Within PBEsol+DMFT, a (100) slab of calcium iron nickel arsenide (CaFeNiAs$_2$) (roughly 8 Å in thickness, outermost As sites occupied by P) is found to have an electronic heat capacity coefficient of 23.670 mJ/(mol K²).

Within r2SCAN, cerium ruthenium hydride (CeRuH$_5$) in Immm, No. 71 is found to have an E above hull of 48 meV per atom, a cohesive energy E$_c$ of 3.58 eV per atom, a total density of states (TDOS) at E$_F$ of 0.48 per eV per atom, an unrenormalized Sommerfeld coefficient γ$_0$ of 7.98 mJ/(mol K²) and a density of 6.40 g/cm3.

Within r2SCAN, Ag$_2$In$_6$Sn intermetallic in C2/m, No. 12 is found to have an E above hull of 68 meV per atom, a cohesive energy E$_c$ of 2.57 eV per atom, a total density of states (TDOS) at E$_F$ of 0.37 per eV per atom, an unrenormalized Sommerfeld coefficient γ$_0$ of 7.74 mJ/(mol K²), a density of 7.34 g/cm3 and a formation energy with SOC of 0.024 eV per atom.

Within r2SCAN, YZr$_4$Zn$_5$ intermetallic in P4/mmm, No. 123 is found to have an E above hull of 16 meV per atom, a cohesive energy E$_c$ of 3.74 eV per atom, a total density of states (TDOS) at E$_F$ of 0.43 per eV per atom, an unrenormalized Sommerfeld coefficient γ$_0$ of 10.1 mJ/(mol K²) and a density of 6.79 g/cm3.

barium copper oxide (Ba$_2$Cu$_3$O$_5$) in Immm, No. 71 was studied in r2SCAN, where its S$_{vib}$ at 50 K equals 23 J/(mol K), its S$_{vib}$ at 100 K equals 80 J/(mol K), its S$_{vib}$ at 200 K equals 187 J/(mol K), its S$_{vib}$ at 298 K equals 269 J/(mol K), its S$_{vib}$ at 600 K equals 431 J/(mol K) and its S$_{vib}$ at 1000 K equals 555 J/(mol K).

TaNb2Si2 in P4/mbm was studied in r2SCAN, where its E above hull equals 13 meV per atom, its cohesive energy E$_c$ equals 6.72 eV per atom, its total density of states (TDOS) at E$_F$ equals 0.59 per eV per atom, its unrenormalized Sommerfeld coefficient γ$_0$ equals 6.90 mJ/(mol K²), its density equals 8.91 g/cm3 and its formation energy with SOC equals -0.698 eV per atom.

La4Pt2Au in I41/amd was studied in r2SCAN, where its E above hull equals 80 meV per atom, its cohesive energy E$_c$ equals 5.30 eV per atom, its total density of states (TDOS) at E$_F$ equals 1.09 per eV per atom, its unrenormalized Sommerfeld coefficient γ$_0$ equals 17.99 mJ/(mol K²), its density equals 8.81 g/cm3 and its formation energy with SOC equals -0.926 eV per atom.

platinum titanium oxide (PtTiO$_4$) in I4$_1$md, No. 109 was studied in r2SCAN, where its S$_{vib}$ at 50 K equals 4.8 J/(mol K), its S$_{vib}$ at 100 K equals 21.0 J/(mol K), its S$_{vib}$ at 200 K equals 62.4 J/(mol K), its S$_{vib}$ at 298 K equals 100.8 J/(mol K), its S$_{vib}$ at 600 K equals 187.8 J/(mol K) and its S$_{vib}$ at 1000 K equals 259.8 J/(mol K).

barium nickel palladium oxide (Ba$_2$NiPdO$_5$) in Cmc2$_1$, No. 36 was studied in r2SCAN+U, where its E above hull equals 168 meV per atom, its total density of states (TDOS) at E$_F$ equals 0.15 per eV per atom, its unrenormalized Sommerfeld coefficient γ$_0$ equals 3.15 mJ/(mol K²) and its density equals 6.36 g/cm3.

ruthenium vanadium sulfide (RuV$_3$S$_6$) in P6$_3$22, No. 182 was studied in r2SCAN, where its E above hull equals 118 meV per atom, its cohesive energy E$_c$ equals 4.81 eV per atom, its total density of states (TDOS) at E$_F$ equals 0.23 per eV per atom, its unrenormalized Sommerfeld coefficient γ$_0$ equals 5.5 mJ/(mol K²) and its density equals 4.69 g/cm3.

Within r2SCAN, Ir2NiSi in I4/mcm is found to have an E above hull of 2 meV per atom, a cohesive energy E$_c$ of 6.33 eV per atom, a total density of states (TDOS) at E$_F$ of 0.43 per eV per atom, an unrenormalized Sommerfeld coefficient γ$_0$ of 4.04 mJ/(mol K²), a density of 15.12 g/cm3 and a formation energy with SOC of -0.419 eV per atom.

Within r2SCAN, YbOsB2 in Pnma is found to have an E above hull of 0.0 meV per atom, a cohesive energy E$_c$ of 6.19 eV per atom, a total density of states (TDOS) at E$_F$ of 0.22 per eV per atom, an unrenormalized Sommerfeld coefficient γ$_0$ of 2.08 mJ/(mol K²), a density of 13.32 g/cm3 and a formation energy with SOC of -0.578 eV per atom.

Within PET-OMat, harmonic, at constant volume, on a structure that the potential relaxed and DFT didn't, barium nickel chloride (BaNi$_2$Cl$_6$) in P2$_1$/c, No. 14 is found to have a constant-volume heat capacity C$_V$ at 298 K (MLIP, harmonic approximation) of 213.3 J/(mol K).

Within r2SCAN, ordered Rb<sub>0.5</sub>K<sub>0.5</sub>BH<sub>4</sub> in R-3m is found to have a S$_{vib}$ at 50 K of 11.4 J/(mol K), a S$_{vib}$ at 100 K of 31.8 J/(mol K), a S$_{vib}$ at 200 K of 67.2 J/(mol K), a S$_{vib}$ at 298 K of 93.6 J/(mol K), a S$_{vib}$ at 600 K of 153.0 J/(mol K) and a S$_{vib}$ at 1000 K of 208.8 J/(mol K).

Ni4AuGa3 in P4/mmm was studied in r2SCAN, where its E above hull equals 56 meV per atom, its cohesive energy E$_c$ equals 4.10 eV per atom, its total density of states (TDOS) at E$_F$ equals 0.54 per eV per atom, its unrenormalized Sommerfeld coefficient γ$_0$ equals 10.16 mJ/(mol K²), its density equals 10.69 g/cm3 and its formation energy with SOC equals -0.284 eV per atom.

Within PET-OMAD-S (machine-learned potential), Cu3InRh2O6 in C2/m is found to have a mean coefficient of linear thermal expansion at T = 300 K of 3.481 ppm/°C, a Grüneisen parameter at 300 K of 0.579, an isobaric heat capacity at 300 K of 231.5 J/(mol K) and an absolute entropy at 298.15 K of 260.8 J/(mol K).

Au$_7$Al$_2$Sn$_2$ intermetallic in P$\bar{1}$, No. 2 was studied in r2SCAN, where its E above hull equals 62 meV per atom, its cohesive energy E$_c$ equals 3.59 eV per atom, its total density of states (TDOS) at E$_F$ equals 0.32 per eV per atom, its unrenormalized Sommerfeld coefficient γ$_0$ equals 8.1 mJ/(mol K²), its density equals 12.92 g/cm3 and its formation energy with SOC equals -0.173 eV per atom.

Rb$_3$AsSe$_4$ in Pnma, No. 62 was studied in r2SCAN+rVV10, where its constant-volume heat capacity (Cv, 50 K) equals 109.6 J/(mol K), its constant-volume heat capacity (Cv, 100 K) equals 157.6 J/(mol K), its constant-volume heat capacity (Cv, 200 K) equals 185.6 J/(mol K), its constant-volume heat capacity (Cv, 298 K) equals 192.8 J/(mol K), its constant-volume heat capacity (Cv, 600 K) equals 197.6 J/(mol K) and its constant-volume heat capacity (Cv, 1000 K) equals 199.2 J/(mol K).

Sr$_2$Pd$_2$In$_3$ intermetallic in C2/m, No. 12 was studied in r2SCAN, where its E above hull equals 33 meV per atom, its cohesive energy E$_c$ equals 3.39 eV per atom, its total density of states (TDOS) at E$_F$ equals 0.45 per eV per atom, its unrenormalized Sommerfeld coefficient γ$_0$ equals 7.42 mJ/(mol K²) and its density equals 6.88 g/cm3.

rubidium lanthanum selenide (RbLaSe$_2$) in R$\bar{3}$m, No. 166 was studied in PBEsol, where its minimum optical phonon frequency ω$_{min}$ at the Γ point (imaginary modes negative) equals 66.36 cm⁻¹, its mean coefficient of linear thermal expansion at T = 300 K equals 16.07 ppm/°C, its Grüneisen parameter at 300 K equals 1.355, its isobaric heat capacity at 300 K equals 99.40 J/(mol K) and its absolute entropy at 298.15 K equals 177.12 J/(mol K).

calcite lutetium borate (LuBO3) was studied in PBEsol, where its mean coefficient of linear thermal expansion at T = 300 K equals 2.231 ppm/°C, its Grüneisen parameter at 300 K equals 0.409, its isobaric heat capacity at 300 K equals 82.55 J/(mol K) and its absolute entropy at 298.15 K equals 90.25 J/(mol K). Experiment gives LuBO3 (R-3c) a linear thermal expansion coefficient of 13 10⁻⁶/K (calcite, along c).

Within PET-OMAD-S (machine-learned potential), L12 titanium trialuminide (TiAl3) in Pm$\bar{3}$m, No. 221 is found to have a mean coefficient of linear thermal expansion at T = 300 K of 10.67 ppm/°C, a Grüneisen parameter at 300 K of 1.307, an isobaric heat capacity at 300 K of 89.88 J/(mol K) and an absolute entropy at 298.15 K of 94.64 J/(mol K). Experimentally, TiAl3 (I4/mmm) has a linear thermal expansion coefficient of 14 10⁻⁶/K. Experimentally, TiAl3 (γ, I4/mmm) has a standard entropy of 94.6 J/(mol K) (298 K). Experimentally, TiAl3 (I4/mmm) has a heat capacity of 98.38 J/(mol K) (298 K).

Within r2SCAN, ErAl$_3$ (erbium trialuminide) in Pm$\bar{3}$m, No. 221 is found to have an E above hull of 0.0 meV per atom, a total density of states (TDOS) at E$_F$ of 0.27 per eV per atom, an unrenormalized Sommerfeld coefficient γ$_0$ of 2.60 mJ/(mol K²) and a density of 5.54 g/cm3. In experiments on it, the density is 5.498 g/cm³ (X-ray density).

Within r2SCAN+rVV10, Sr$_6$AsS$_4$ in Cmcm, No. 63 is found to have an E above hull of 47 meV per atom, a cohesive energy E$_c$ of 4.53 eV per atom, a total density of states (TDOS) at E$_F$ of 0.02 per eV per atom, an unrenormalized Sommerfeld coefficient γ$_0$ of 0.7 mJ/(mol K²) and a density of 3.75 g/cm3.